Computed values

Crystal  Space group  Theory  Remark  Result
CuAlAsCl  R3m  DFT-PBEsol  -  volume of the conventional unit cell (hexagonal axes) 255.3 Å³; number of atoms in the cell 12; volume per atom 21.27 Å³
VMoN  P4/nmm  DFT-PBEsol  -  unit cell volume 64.95 Å³; number of formula units Z 2
ZrSe  Cmcm  DFT (r2SCAN)  -  unit cell volume 159.8 Å³; number of atoms in the cell 8; volume per atom 19.97 Å³
Pd2GeSi  Pmn2_1  DFT-PBE  -  cell volume 127.9 Å³; number of formula units Z 2
UC2Te  C2/m  DFT (r2SCAN)  -  unit-cell volume 694.4 Å³; number of formula units Z 8; volume per atom 21.70 Å³
Nb6Si2CN3  Amm2  DFT-PBE  -  unit-cell volume (Z = 2) 315.7 Å³
Co5Pd3  P-6m2  MEAM (force field)  -  conventional cell volume (Z = 1) 100.9 Å³
Rb2ZrBr6  Fm-3m  hybrid DFT (HSE06)  -  cell volume (Z = 4) 1298 Å³; volume per atom 36.07 Å³
ordered Sc0.5Al0.5N  Pna2_1  DFT (r2SCAN)  -  cell volume (16 atoms) 194.1 Å³
Ag2Na2OTe  Cmm2  DFT-PBE  -  conventional cell volume (12 atoms) 347.2 Å³; volume per atom 28.93 Å³
Hf2VCN2  P-3m1  SevenNet-0 (machine-learned potential)  -  unit cell volume 66.68 Å³; number of formula units Z 1
BaNbS3  P6_3/mmc  DFT-PBEsol  -  volume of the conventional unit cell (Z = 2) 223.7 Å³
Sc2Zn3Al3  Amm2  DFT (r2SCAN)  -  cell volume V (16 atoms) 265.4 Å³
potassium bismuth sulfide (KBiS2)  R-3m  DFT-PBEsol  -  cell volume (hexagonal axes) 319.0 Å³; number of formula units Z 3
NbTi2CN2  Amm2  DFT (r2SCAN)  -  volume of the unit cell (Z = 2) 125.5 Å³
HfTa  Cmmm  PBE+rVV10L  -  cell volume (4 atoms) 79.20 Å³; volume per atom 19.80 Å³
ordered Ga0.5Al0.5P  P-4m2  DFT (r2SCAN)  -  unit cell volume (4 atoms) 81.68 Å³
magnesium peroxide (MgO2)  Immm  DFT (r2SCAN)  -  conventional cell volume 56.88 Å³; number of atoms in the cell 6
VRhP  Pnma  DFT (r2SCAN)  -  unit-cell volume (Z = 4) 159.2 Å³
ScFe5  F-43m  DFT (r2SCAN)  -  cell volume V (Z = 4) 319.2 Å³
RuIr3S8  R-3  MACE-MPA-0 (machine-learned potential)  -  unit cell volume (hexagonal axes, 36 atoms) 555.5 Å³
scheelite lutetium orthovanadate  -  CHGNet 0.3.0 (machine-learned potential)  -  cell volume V 279.0 Å³; number of atoms in the cell 24
lead (Pb)  Fm-3m  SCAN  -  cell volume V 123.5 Å³; number of atoms in the cell 4
BiInO3  Pnma  DFT (r2SCAN)  -  cell volume V (20 atoms) 274.8 Å³
palladium dioxide (PdO2)  Pnnm  r²SCAN+rVV10  -  unit-cell volume 62.10 Å³; number of atoms in the cell 6
ordered Al0.75In0.25N  Pm-3m  PET-OMat-S (machine-learned potential)  -  volume of the unit cell 78.39 Å³; number of atoms in the cell 8; volume per atom 9.799 Å³
HfTiRuRh  F-43m  DFT (r2SCAN)  -  volume of the unit cell 253.1 Å³; number of atoms in the cell 16
ScTaN2O  Pmc21  DFT (r2SCAN)  -  unit-cell volume (Z = 2) 120.6 Å³
ZrNbW4  F-43m  DFT (r2SCAN)  -  volume of the unit cell 430.6 Å³; number of atoms in the cell 24
B1 yttrium nitride  -  DFT (r2SCAN)  -  unit cell volume 117.4 Å³; number of atoms in the cell 8
Fe2Se3O12  P2_1/c  hybrid DFT (HSE06)  not the ground state  unit cell volume 937.3 Å³; number of formula units Z 4; volume per atom 13.78 Å³
hexagonal ditantalum nitride  P-31m  DFT-PBEsol  -  volume of the conventional unit cell 117.9 Å³; number of formula units Z 3